Simulation summary

We ran r2SCAN+U on CrPO₄ (chromium phosphate) in P1̄ and found that its distance to the convex hull is 73 meV atom⁻¹ and its ρ is 3.32 g/cm3.

When PuRbTe₂ in P6₃/mmc is calculated with r2SCAN+rVV10, the distance to the convex hull is 0.0 meV atom⁻¹, the cohesive energy (E_coh) is 3.84 eV per atom, the ρ is 6.29 g/cm3 and the formation energy per atom including spin-orbit coupling is -1.426 eV per atom.

When Cs2TlPaF8 in I-4m2 is calculated with r2SCAN meta-GGA, the distance to the convex hull is 19 meV atom⁻¹, the cohesive energy (E_coh) is 4.84 eV per atom, the ρ is 5.55 g/cm3 and the formation energy per atom including spin-orbit coupling is -3.430 eV per atom.

We ran r2SCAN meta-GGA on IrCsS₂ in R3̄m and found that its distance to the convex hull is 18 meV atom⁻¹, its cohesive energy (E_coh) is 4.24 eV per atom, its ρ is 7.21 g/cm3 and its formation energy per atom including spin-orbit coupling is -0.810 eV per atom.

When monoclinic calcium gallate is calculated with r2SCAN meta-GGA, the distance to the convex hull is 1 meV atom⁻¹, the cohesive energy (E_coh) is 5.19 eV per atom and the ρ is 4.37 g/cm3.

We ran r2SCAN meta-GGA on SnCuCoTi in F4̄3m and found that its distance to the convex hull is 85 meV atom⁻¹, its cohesive energy (E_coh) is 4.34 eV per atom, its ρ is 8.41 g/cm3 and its formation energy per atom including spin-orbit coupling is -0.193 eV per atom.

We ran r2SCAN+rVV10 on C₁₂H₁₃ClO₄ in P1̄ and found that its distance to the convex hull is 295 meV atom⁻¹, its cohesive energy (E_coh) is 4.75 eV per atom and its ρ is 1.51 g/cm3.

We ran r2SCAN+rVV10 on PaLiSe₃ in C2/c and found that its distance to the convex hull is 33 meV atom⁻¹, its cohesive energy (E_coh) is 4.79 eV per atom, its ρ is 5.79 g/cm3 and its formation energy per atom including spin-orbit coupling is -1.485 eV per atom.

We ran r2SCAN+rVV10 on C₄H₆AgN₃O₅ in Pnma and found that its distance to the convex hull is 371 meV atom⁻¹, its cohesive energy (E_coh) is 4.44 eV per atom and its ρ is 2.60 g/cm3.

We ran r2SCAN+rVV10 on MgCeNa₂Te₄ in P2/m and found that its distance to the convex hull is 48 meV atom⁻¹, its cohesive energy (E_coh) is 3.52 eV per atom, its ρ is 4.91 g/cm3 and its formation energy per atom including spin-orbit coupling is -1.214 eV per atom.

When Pb4CmF11 in R3m is calculated with r2SCAN meta-GGA, the distance to the convex hull is 33 meV atom⁻¹, the cohesive energy (E_coh) is 4.50 eV per atom, the ρ is 8.41 g/cm3, the M_tot is 7 μB per formula unit and the formation energy per atom including spin-orbit coupling is -2.848 eV per atom.

When Pd₃Rb₂S₄ in Fddd is calculated with r2SCAN meta-GGA, the distance to the convex hull is 0.0 meV atom⁻¹, the cohesive energy (E_coh) is 3.71 eV per atom and the ρ is 4.57 g/cm3.

We ran r2SCAN+rVV10 on C₉H₁₆O in P3₁ and found that its distance to the convex hull is 115 meV atom⁻¹, its cohesive energy (E_coh) is 4.40 eV per atom and its ρ is 1.21 g/cm3.

We ran r2SCAN+rVV10 on Ac₃CeK₄S₈ in R3̄m and found that its distance to the convex hull is 5 meV atom⁻¹, its cohesive energy (E_coh) is 4.94 eV per atom, its ρ is 4.27 g/cm3 and its formation energy per atom including spin-orbit coupling is -2.173 eV per atom.

When KCdGeAs2 in P-1 is calculated with r2SCAN+rVV10, the distance to the convex hull is 0.0 meV atom⁻¹, the cohesive energy (E_coh) is 2.88 eV per atom and the ρ is 4.79 g/cm3.

When SnScO₂F in P4mm is calculated with r2SCAN meta-GGA, the distance to the convex hull is 128 meV atom⁻¹, the cohesive energy (E_coh) is 5.65 eV per atom, the ρ is 4.85 g/cm3 and the formation energy per atom including spin-orbit coupling is -2.873 eV per atom.

We ran r2SCAN+rVV10 on LuOBr (lutetium oxybromide) in P4/nmm and found that its distance to the convex hull is 13 meV atom⁻¹, its cohesive energy (E_coh) is 6.15 eV per atom and its ρ is 7.74 g/cm3.

We ran r2SCAN+U on Ag2PuCl6 in Pnnm and found that its distance to the convex hull is 4 meV atom⁻¹ and its ρ is 4.61 g/cm3.

We ran r2SCAN meta-GGA on AuNp(PO4)2 in P-1 and found that its distance to the convex hull is 84 meV atom⁻¹, its cohesive energy (E_coh) is 5.39 eV per atom, its ρ is 4.97 g/cm3 and its formation energy per atom including spin-orbit coupling is -2.297 eV per atom.

We ran r2SCAN+rVV10 on TaK₃Te₃S in R3m and found that its distance to the convex hull is 18 meV atom⁻¹, its cohesive energy (E_coh) is 3.78 eV per atom, its ρ is 4.11 g/cm3 and its formation energy per atom including spin-orbit coupling is -1.068 eV per atom.

When La3CuAl2O9 in P-3m1 is calculated with r2SCAN meta-GGA, the distance to the convex hull is 45 meV atom⁻¹, the cohesive energy (E_coh) is 6.35 eV per atom and the ρ is 6.78 g/cm3.

We ran r2SCAN+rVV10 on Sn₂MgSrCl₈ in P2/m and found that its distance to the convex hull is 84 meV atom⁻¹, its cohesive energy (E_coh) is 3.59 eV per atom, its ρ is 3.12 g/cm3 and its formation energy per atom including spin-orbit coupling is -1.814 eV per atom.

We ran r2SCAN meta-GGA on HfF₄ (hafnium tetrafluoride) in I4₁/amd and found that its distance to the convex hull is 49 meV atom⁻¹, its cohesive energy (E_coh) is 6.00 eV per atom, its ρ is 7.10 g/cm3 and its formation energy per atom including spin-orbit coupling is -4.023 eV per atom. In the lab, HfF4 (C2/c) shows a cohesive energy of 5.97 eV per atom (heats of formation). In the lab, HfF4 (monoclinic, C2/c) shows a density of 7.13 g/cm³ and a formation enthalpy of -461.4 kcal/mol (298 K).

We ran r2SCAN meta-GGA on CsH₅P₂O₆ in C2/c and found that its distance to the convex hull is 19 meV atom⁻¹, its cohesive energy (E_coh) is 4.16 eV per atom and its ρ is 2.62 g/cm3.